r2SCAN+U gives Sr2MoO4 (space group P21/c, no. 14) a computed minimum direct band gap of 1.62 eV.

r2SCAN shifted to the HSE06 gap gives tripod kagome Gd3Mg2Sb3O14 a direct absorption edge (α = 1 μm⁻¹) of 5.00 eV, a computed absorption edge offset above E_g of 0.38 eV, a direct absorption edge (α = 10 μm⁻¹) of 5.79 eV, a direct contribution to the absorption coefficient at 589 nm of 0.00 per μm and a theoretical maximum power conversion efficiency of a 0.5 μm thick solar cell from direct absorption of 0.0 %.

PBEsol predicts that ZrFeCo4 (space group F-43m, no. 216) (-3.6% biaxial (001) strain at constant perpendicular cell length) has a ⟨d_NN⟩ of 2.380 Å, a d_min(Co–first shell) of 2.239 Å and a longest Co–X distance (X = first-shell neighbor) of 2.313 Å.

r²SCAN gives AgAuZnGa (space group F-43m, no. 216) a density of electronic states at ε_F of 0.19 per eV per atom.

r2SCAN+rVV10 gives MgHg2Cd2Se5 (space group I-4m2) a mean Bader atomic volume of magnesium of 6.9 Å³, a mean Bader atomic volume of mercury of 27.2 Å³, a mean Bader atomic volume of cadmium of 22.2 Å³ and a mean Bader atomic volume of selenium of 35.2 Å³.

r2SCAN+U gives KCeMnWO6 (space group R3m, no. 160) a m_e* of 6.70 m0.

r²SCAN predicts that Sr6In2N (space group Fm-3m, no. 225) has an enthalpy of formation of -0.53 eV atom⁻¹.

PET-OMat-S (machine-learned potential) predicts that Ag5PdSn2 (space group R3m, no. 160) has a c11 of 122.7 GPa, a c12 of 69.73 GPa, a c13 of 54.70 GPa, a c33 of 135.4 GPa and a c44 of 12.94 GPa.

r2SCAN with HSE06 band edges gives a N-for-O substitution (N_O) in SrSnTeO6 (space group P312, no. 149) (at the chemical potential limit most favorable to the defect) a defect formation energy with E_F halfway between the VBM and CBM of 4.20 eV.

r²SCAN gives Pt2AgGe4 (space group C2/m) a principal EFG component V_zz at the Ag site of -10.9 ×10²¹ V/m² and an asymmetry parameter of the electric field gradient at Ag of 0.04.

optB86b-vdW predicts that PbSnC4N2H16I4Br2 (space group P1, no. 1) has a computed bandgap of 1.65 eV.

r2SCAN+U shifted to the HSE06 gap predicts that Bi2CoFeO6 (space group P4mm, no. 99) has a refractive index n (λ → ∞) of 2.37, an optical dielectric constant of 5.61, a refractive index at 589 nm of 2.50, a birefringence in the long-wavelength limit of 0.018, a birefringence at 589 nm of 0.026 and a ν_d of 13.

r2SCAN+rVV10 gives hafnium lutetium oxynitride glass (Lu/(Hf+Lu) = 0.32, N/(N+O) = 0.5) (remark: a learned potential made the glass) a site-averaged Hf Born charge of 4.64 e, a site-averaged Lu Born charge of 3.67 e, a site-averaged N Born charge of -3.23 e and a site-averaged O Born charge of -2.64 e.

r2SCAN+rVV10 predicts that cubic MgO(100) with a cubic SiC2N4(100) overlayer has a work of separation of 1.27 J m-2, a smallest cross-interface atomic separation of 1.67 Å and an interface dipole potential of 3.45 eV.

r2SCAN+rVV10 predicts that Y2GeSe4 (space group Fd-3m, no. 227) has a computed bandgap of 1.31 eV.

r²SCAN predicts that a neutral Rh vacancy (V_Rh) in BiRhSe (space group P213, no. 198) (Rh-rich conditions) has an unrelaxed E_form of 2.53 eV.

r²SCAN predicts that Mn11Si5 (space group Pm-3m, no. 221) has an absorption cross section per particle volume (C_abs/V) for a small sphere immersed in water, 400 to 700 nm of 8.5 μm²/μm³ and an absorption cross section per particle volume (C_abs/V) for a small sphere immersed in water, 700 to 1350 nm of 5.4 μm²/μm³.

r²SCAN gives Zr5Ge3P (space group P63/mcm, no. 193) an absorption cross section per particle volume (C_abs/V) for a small sphere immersed in water, 400 to 700 nm of 13 μm²/μm³ and an absorption cross section per particle volume (C_abs/V) for a small sphere immersed in water, 700 to 1350 nm of 4.9 μm²/μm³.

PBEsol gives MgSc4Al5 (space group P4/mmm, no. 123) a DOS near E_F (about ±0.2 eV) of 0.573 states/eV per atom.

r2SCAN + SOC predicts that Sr2Mg(OH)6 (space group P21/c, no. 14) has a spin-orbit-induced spin splitting in the valence band of 0.00 meV, a valence-band linear Rashba/Dresselhaus spin-splitting coefficient of 0.00 eV Å, a spin splitting Δ_CB of 0.00 meV and a CB spin-splitting coefficient α of 0.00 eV Å.

PET-OMAD-S (machine-learned potential) gives SrIrCuZn (space group R3m) a Voigt–Reuss–Hill shear modulus of 29.67 GPa, a Young's modulus (Voigt–Reuss–Hill average) of 77.90 GPa, a c11 of 168.8 GPa, a c12 of 83.72 GPa, a c13 of 18.60 GPa and a c33 of 96.26 GPa.

r²SCAN predicts that MgZnGeSe4 (space group I-4, no. 82) has a wavenumber of the lowest-lying optical phonon at the Brillouin zone centre (negative if imaginary) of 70.40 1/cm, a mean electronic dielectric constant ε_∞ of 5.696, a direction-averaged n(0) of 2.387 and a double refraction (n_e − n_o) of 0.059.

PET-OMAD-S (machine-learned potential) predicts that LiZnAs (space group P63mc, no. 186) (remark: without LO-TO splitting) has a maximum zone-center phonon frequency (no LO-TO splitting) of 313 1/cm.

r²SCAN predicts that Tm2Au2Sn (space group P42/mnm, no. 136) has a shortest Au–Au distance of 2.82 Å, a Tm–Au nearest-neighbor distance of 2.87 Å and an Au–Sn nearest-neighbor distance of 3.06 Å.

r2SCAN+rVV10 gives cubic SiGe(110) with a tetragonal BiOI(001) overlayer a work of separation of 0.19 J m-2 and a smallest cross-interface atomic separation of 3.54 Å.

r²SCAN predicts that Ga_Si at the SiO2/4H-SiC(0001) interface (areal density 1.74 × 10¹⁴ cm⁻²) (remark: energies inside the insulator are largely the cost of charging the slab; an idealized interface; this method failed its lab check) has a relative energy of the dopant on a bulk-like Si site in 4H-SiC, referenced to the main interface site of 0.24 eV, an energy of the impurity substituting for Si in the fifth atomic layer of 4H-SiC, relative to the main interface site of 0.26 eV, a ΔE for Si-site substitution in atomic layer 3 of 4H-SiC, relative to the main interface site of 0.00 eV, an energy of the impurity substituting for Si in the first atomic layer of 4H-SiC, relative to the main interface site of 0.30 eV and an energy difference ΔE (Si site in the bulk-like region of SiO2 minus main interfacial site) of 3.62 eV.

r²SCAN predicts that Zr4PdN2 (space group Cmcm, no. 63) has a lightness in the CIE L*a*b* color space of 76, a CIE 1976 a* coordinate of 0.00, a CIE b* of 5 and a chroma in the CIE L*a*b* colour space of 5.

HSE06 predicts that RbCO3 (space group R-3c, no. 167) (remark: without LO-TO splitting) has a maximum zone-center phonon frequency (no LO-TO splitting) of 1460 1/cm.

r2SCAN with HSE06 band edges predicts that the Ti3SiC2/Si(110) interface (remark: this method failed its lab check) has a barrier height Φ_Bn of 0.44 eV and a barrier height Φ_Bp of 0.68 eV.

r²SCAN gives CdZn5 (space group P-62m) a V/N of 15.5 Å^3/atom.

r²SCAN gives La2RhAl7 (space group P-4m2, no. 115) a La 5d partial density of states at the Fermi level per eV per La atom of 0.52, a La 4f partial density of states at the Fermi level per eV per La atom of 0.068, a Rh 4d partial density of states at the Fermi level per eV per Rh atom of 0.52 and an Al 3p partial density of states at the Fermi level per eV per Al atom of 0.20.

r2SCAN+U predicts that ZnSnVF6 (space group P-31c, no. 163) has a principal EFG component V_zz at the Zn site of 1.10 ×10²¹ V/m², an asymmetry parameter of the electric field gradient at Zn of 0.00, a modulus of the zinc nuclear quadrupole coupling e²Qq/h of 3.23 MHz, a highest Zn NQR frequency of 0.970 MHz, a principal EFG component V_zz at the Sn site of -1.52 ×10²¹ V/m² and an asymmetry parameter of the electric field gradient at Sn of 0.00.